DFT results

According to hybrid DFT (HSE06), Be3MgSiB3P3O18 in P-6c2, #188 has a Young's modulus calculated with HSE06 of 264 GPa, an elastic shear modulus μ at the HSE06 level of 104 GPa, a HSE06 bulk modulus of 189 GPa and a specific Young's modulus of 93.5 GPa cm³/g.